Computed values

1. V<sub>0.5</sub>Mo<sub>0.5</sub>P<sub>4</sub> (C2/c), random solid solution: r2SCAN meta-GGA site-averaged size of the atomic-sphere spin moment on molybdenum 0.13 μ_B, site-averaged size of the atomic-sphere spin moment on vanadium 1.39 μ_B
2. TiAu<sub>2</sub>Al (Fm-3m): DFT-LDA computed VBM–CBM gap 0.00 eV
3. ordered Pb<sub>2</sub>SnS<sub>1.5</sub>Se<sub>1.5</sub> (Cm): r2SCAN meta-GGA computed minimum direct energy gap 0.455 eV
4. YVOSe<sub>2</sub> (C2/m), at 600 K: r2SCAN meta-GGA phonon frequency below which 50% of the heat is carried 59 cm-1, phonon frequency below which 90% of the heat is carried 158 cm-1
5. ZrTi2O (Cmmm): r2SCAN meta-GGA imaginary part of the dielectric constant due to interband transitions at 3 eV 15, imaginary part of the dielectric constant due to interband transitions at 5 eV 7.1
6. CoAuSn2 (P-3m1): HSE12 computed VBM–CBM gap 0.00 eV
7. AgZrF<sub>5</sub> (Immm): r2SCAN meta-GGA V/N 17.8 Å^3/atom
8. AuPS<sub>4</sub> (P-1), Br<sub>S</sub>, site 2i at 0.33 0.97 0.83: r2SCAN+rVV10 with HSE06 band edges ZPL position for electron capture by a center of charge +1 1.08 eV, reorganisation energy λ for electron capture by a centre of charge +1 0.44 eV, average phonon energy for electron capture in charge state +1 29 meV, lower bound on the HR factor for electron capture at charge +1 15.5, classical barrier for nonradiative electron capture in the +1 charge state 0.23 eV, photoluminescence peak energy for radiative recombination of a conduction-band electron with the defect in charge state +1 0.64 eV
9. ordered CdTe<sub>0.5</sub>Se<sub>0.5</sub> (P-4m2), Te<sub>i</sub>, in the growth that favours it most: r2SCAN+rVV10 with HSE06 band edges formation energy E<sub>f</sub> of the defect with charge +2 for a Fermi level at the top of the valence band 1.30 eV, formation energy E<sub>f</sub> of the defect with charge +1 for a Fermi level at the top of the valence band 1.34 eV, formation energy E<sub>f</sub> of the defect with charge 0 for a Fermi level at the top of the valence band 1.65 eV
10. Hf<sub>2</sub>SnS<sub>5</sub>Te (P3m1): r2SCAN+D3(BJ) (remark: doubtful: the average over energy may be far from the value at the Fermi level itself, and can even change the other way) N(E) within ~0.2 eV of E<sub>F</sub> 0.126 states/eV per atom
11. CuAu-ordered GaAlN2 (P-4m2), at 12 GPa: DFT (PBEsol) computed VBM–CBM gap 3.21 eV
12. Na<sub>2</sub>DyBiS<sub>4</sub> (P2/m): r2SCAN meta-GGA (remark: 4f levels left out) energy above the convex hull 1 meV/atom, density 4.87 g/cm³, ΔH<sub>f</sub> (incl. SOC) -1.472 eV atom⁻¹
13. Ba6Sr2RhPt (Fm-3m): r2SCAN meta-GGA ε<sub>1</sub> at 633 nm -3.3, optical dielectric constant (imaginary part, 633 nm) 13
14. Sc<sub>6</sub>PtSb<sub>2</sub> (P-62m): r2SCAN meta-GGA V/N 22.6 Å^3/atom
15. Cs4MgCl6 (R-3c): the Bethe-Salpeter equation (on r2SCAN's bands) E<sub>b</sub>^BSE (lowest singlet exciton) 0.938 eV, E(S<sub>1</sub>) − E(T<sub>1</sub>) 92.2 meV, first bright exciton's oscillator strength in its most strongly absorbed polarisation 4.4 per nm³, total oscillator strength density of the lowest-lying bright exciton 1.48 per nm³, energy spacing from the lowest singlet exciton (S<sub>1</sub>) to the first nondark one 42 meV, energy of the first bright exciton relative to the lowest singlet exciton 42 meV
16. CdGa<sub>2</sub>SiO<sub>6</sub> (R3): MACE-MPA-0 (machine-learned potential) V/N 10.3 Å^3/atom